Calculated properties

GGA-PBEsol gives Ba2TiNbO6 in Fm-3m (at 6 GPa) a volume of 13 Å3/atom.
r²SCAN predicts that CdSrK₂F₆ in P2₁/c has a volume of 18 Å3/atom.